DFT results

[PBEsol+DMFT] HfNb₂N [P4/nmm]: largest lasting moment of a d shell in the paramagnet = 0.182 μB, largest instantaneous moment of a d shell = 1.738 μB, mass enhancement of the quasiparticles = 1.105
[PBEsol+DMFT] CoNiPt₂ [P4/mmm]: largest lasting moment of a d shell in the paramagnet = 1.448 μB, largest instantaneous moment of a d shell = 1.857 μB, mass enhancement of the quasiparticles = 2.597
[PBEsol+DMFT] CaTi₂O₄ [Cmcm], Ba(Ca) center, 25% Ba doping: largest lasting moment of a d shell in the paramagnet = 0.277 μB, largest instantaneous moment of a d shell = 1.347 μB
[PBEsol+DMFT] CoPtAl₂ [P2₁], +0.75% [100] uniaxial strain: largest lasting moment of a d shell in the paramagnet = 0.415 μB, largest instantaneous moment of a d shell = 1.386 μB, mass enhancement of the quasiparticles = 1.555